formula & symmetry & theory & spin polarisation near the Fermi level [%] & largest spin moment on one atom [μB] \\
\hline
Fe2ZrSn2 & I4/mmm & GGA-PBEsol & -45.22 & 2.420 \\